Simulation summary

r2SCAN gives potassium copper hafnium sulfide (KCuHfS3) (space group Cmcm, No. 63) a Cv (T = 50 K) of 43.8 J/(mol K), a Cv (T = 100 K) of 87.6 J/(mol K), a Cv (T = 200 K) of 126.6 J/(mol K), a Cv (T = 298 K) of 138.0 J/(mol K), a Cv (T = 600 K) of 146.4 J/(mol K) and a Cv (T = 1000 K) of 148.8 J/(mol K). r2SCAN gives Cu2Sc2Ge4O13 (space group P21/m) a Cv (T = 50 K) of 57 J/(mol K), a Cv (T = 100 K) of 158 J/(mol K), a Cv (T = 200 K) of 300 J/(mol K), a Cv (T = 298 K) of 380 J/(mol K), a Cv (T = 600 K) of 475 J/(mol K) and a Cv (T = 1000 K) of 504 J/(mol K). r2SCAN predicts that lithium sulphide (Li2S) (space group Pnma, No. 62) has a Cv (T = 50 K) of 7.5 J/(mol K), a Cv (T = 100 K) of 27.3 J/(mol K), a Cv (T = 200 K) of 53.1 J/(mol K), a Cv (T = 298 K) of 63.3 J/(mol K), a Cv (T = 600 K) of 71.7 J/(mol K) and a Cv (T = 1000 K) of 73.8 J/(mol K). r2SCAN gives Ba2YVO6 (space group Fm-3m) a Cv (T = 50 K) of 46 J/(mol K), a Cv (T = 100 K) of 106 J/(mol K), a Cv (T = 200 K) of 176 J/(mol K), a Cv (T = 298 K) of 207 J/(mol K), a Cv (T = 600 K) of 237 J/(mol K) and a Cv (T = 1000 K) of 245 J/(mol K). r2SCAN predicts that terbium iron gallium germanide (Tb4FeGa6Ge6) (space group Im-3m, No. 229) has a Cv (T = 50 K) of 170 J/(mol K), a Cv (T = 100 K) of 318 J/(mol K), a Cv (T = 200 K) of 393 J/(mol K), a Cv (T = 298 K) of 410 J/(mol K), a Cv (T = 600 K) of 420 J/(mol K) and a Cv (T = 1000 K) of 423 J/(mol K). r2SCAN+rVV10 predicts that palladium diselenide (PdSe2) (space group P21/c, No. 14) has a Cv (T = 50 K) of 24.0 J/(mol K), a Cv (T = 100 K) of 48.6 J/(mol K), a Cv (T = 200 K) of 66.0 J/(mol K), a Cv (T = 298 K) of 70.5 J/(mol K), a Cv (T = 600 K) of 73.8 J/(mol K) and a Cv (T = 1000 K) of 74.4 J/(mol K). r2SCAN gives α-lithium nitridovanadate (Li7VN4) a Cv (T = 50 K) of 8 J/(mol K), a Cv (T = 100 K) of 46 J/(mol K), a Cv (T = 200 K) of 142 J/(mol K), a Cv (T = 298 K) of 203 J/(mol K), a Cv (T = 600 K) of 269 J/(mol K) and a Cv (T = 1000 K) of 288 J/(mol K). r2SCAN+U+rVV10 gives Cs2NiO2 (space group I4/mmm) a Cv (T = 50 K) of 57.0 J/(mol K), a Cv (T = 100 K) of 86.0 J/(mol K), a Cv (T = 200 K) of 103.0 J/(mol K), a Cv (T = 298 K) of 110.5 J/(mol K), a Cv (T = 600 K) of 120.0 J/(mol K) and a Cv (T = 1000 K) of 123.0 J/(mol K).